With DFT-r2SCAN, we obtain for Mg3SeS2 (Cc) a one-dimensional rms displacement of Mg atoms at 298 K of 0.116 Å, a one-dimensional rms displacement of Se atoms at 298 K of 0.110 Å and a one-dimensional rms displacement of S atoms at 298 K of 0.108 Å.

Calculations on CsCl-type AlRh with DFT-r2SCAN yield a one-dimensional rms displacement of Rh atoms at 298 K of 0.057 Å and a one-dimensional rms displacement of Al atoms at 298 K of 0.065 Å.

Calculations on Ba2Sr2P2O (I4/mmm) with r²SCAN+rVV10 yield a one-dimensional rms displacement of Ba atoms at 298 K of 0.122 Å, a one-dimensional rms displacement of Sr atoms at 298 K of 0.112 Å, a one-dimensional rms displacement of P atoms at 298 K of 0.103 Å and a one-dimensional rms displacement of O atoms at 298 K of 0.110 Å.

With DFT-r2SCAN, we obtain for CrBeNd3S7 (P63) a one-dimensional rms displacement of Nd atoms at 298 K of 0.090 Å, a one-dimensional rms displacement of Be atoms at 298 K of 0.099 Å, a one-dimensional rms displacement of Cr atoms at 298 K of 0.077 Å and a one-dimensional rms displacement of S atoms at 298 K of 0.089 Å.

Calculations on AlB12C2 (Cm) with DFT-r2SCAN yield a one-dimensional rms displacement of Al atoms at 298 K of 0.068 Å, a one-dimensional rms displacement of B atoms at 298 K of 0.057 Å and a one-dimensional rms displacement of C atoms at 298 K of 0.056 Å.

Calculations on Au2O3 (Fdd2) with DFT-r2SCAN yield a one-dimensional rms displacement of Au atoms at 298 K of 0.066 Å and a one-dimensional rms displacement of O atoms at 298 K of 0.081 Å.

Calculations on PtCoLa2O6 (P21/c) with r²SCAN+U yield a one-dimensional rms displacement of La atoms at 298 K of 0.076 Å, a one-dimensional rms displacement of Co atoms at 298 K of 0.071 Å, a one-dimensional rms displacement of Pt atoms at 298 K of 0.057 Å and a one-dimensional rms displacement of O atoms at 298 K of 0.087 Å.

With DFT-r2SCAN, we obtain for HoSeO3F (P21/c) a one-dimensional rms displacement of Ho atoms at 298 K of 0.072 Å, a one-dimensional rms displacement of Se atoms at 298 K of 0.074 Å, a one-dimensional rms displacement of O atoms at 298 K of 0.096 Å and a one-dimensional rms displacement of F atoms at 298 K of 0.105 Å.